Task: estimate the PET-MAD-S 1.6 (machine-learned potential) result for CaHgCl3 (R3c).
Answer: cell volume V (hexagonal axes) 855.8 Å³ and number of atoms in the cell 30

Task: estimate the r²SCAN+U result for LuO3Y (R-3).
Answer: cell volume V (hexagonal axes, 30 atoms) 422.1 Å³

Task: estimate the r2SCAN result for Cu3Ir4Sb4Sc3Sn3Zr4 (C2).
Answer: cell volume V (42 atoms) 869.0 Å³

Task: estimate the MACE-MPA-0+D3(BJ) (machine-learned potential) result for Al2O6SrTi (R32).
Answer: cell volume V (hexagonal axes) 303.9 Å³, number of formula units Z 3 and volume per atom 10.13 Å³